Simulation summary

Cu3PbO6 (C2/m, monoclinic) | r2SCAN meta-GGA | unit-cell volume (20 atoms): 254.4 Å³